BaCu2Se2 (space group I4/mmm), electrons
functional: r²SCAN with spin–orbit coupling
remark: The undoped crystal's own electrons and holes change the coefficient by 10 μV/K or more up to 10¹⁸ per cm³ at 600 K and up to 10¹⁹ at 900 K, and the second set's often at heavier doping and lower temperature too. Those values hang on the gap, and on giving electrons and holes the same relaxation time. r2SCAN usually makes a gap too narrow. HSE06 gives these bands a gap of 1.16 eV
Seebeck coefficient at 900 K (doping 1e+18 per cm³): -283 μV/K
Seebeck coefficient at 900 K (doping 1e+19 per cm³): -344 μV/K
Seebeck coefficient at 900 K (doping 1e+20 per cm³): -192 μV/K
Seebeck coefficient at 900 K (doping 1e+21 per cm³): -68 μV/K

Ca7Ni4Sn13 (space group P4/m)
functional: r2SCAN meta-GGA
states at the Fermi level: 0.42 per eV per atom

NaPrTe2 (space group Fd-3m), T = 300 K
functional: r²SCAN+rVV10
frequency below which heat is carried (50%): 26 cm-1
frequency below which heat is carried (90%): 89 cm-1

tetragonal tin monoxide, interstitial Cl diffusion, charge state -1
functional: CCSD(T) embedded in RPA+
remark: this method missed its lab check
migration barrier (within the (0 0 1) plane): 0.09 eV

LaFeN3 (space group P-1), neutral Fe vacancy, Fe-rich
functional: r2SCAN meta-GGA
defect formation energy: 1.06 eV

CaSb3O4Br3 (space group I4mm)
functional: r²SCAN+rVV10
energy above hull: 36 meV/atom
cohesive energy: 3.99 eV/atom
density: 5.60 g/cm³
formation energy with spin-orbit coupling: -1.574 eV/atom

Fe2RhSn (space group F-43m)
functional: r2SCAN meta-GGA
calculated band gap with spin-orbit coupling: 0.00 eV

OsHBrCl6 (space group P1)
functional: HSE06 hybrid DFT
calculated band gap: 1.30 eV

Rb2CuCl5 (space group I4mm)
functional: r²SCAN+rVV10
field gradient Vzz (Rb): 2.82 ×10²¹ V/m²
field gradient's asymmetry (Rb): 0.12
quadrupole coupling size (Rb): 9.09 MHz
highest NQR line (Rb): 4.55 MHz
field gradient Vzz (Cu): -16.8 ×10²¹ V/m²
field gradient's asymmetry (Cu): 0.00

GaAl2As3 (space group Immm)
functional: GGA-PBEsol
lowest optical phonon at the zone centre (negative if imaginary): 73.20 cm⁻¹

InS (space group I4/mmm), electrons
functional: HSE06 with spin–orbit coupling
Seebeck coefficient at 900 K (doping 1e+18 per cm³): -142 μV/K
Seebeck coefficient at 900 K (doping 1e+19 per cm³): -387 μV/K
Seebeck coefficient at 900 K (doping 1e+20 per cm³): -228 μV/K
Seebeck coefficient at 900 K (doping 1e+21 per cm³): -75 μV/K

Y2Ti2GeSi (space group P4mm)
functional: r2SCAN meta-GGA
plasma frequency: 2.35 eV
rms Fermi velocity: 3.87 ×10⁵ m/s
resistivity times mean free path: 34.8 ×10⁻¹⁶ Ω m²
lowest plasma frequency: 0.20 eV
highest plasma frequency: 2.88 eV
resistivity times mean free path along best axis: 23.2 ×10⁻¹⁶ Ω m²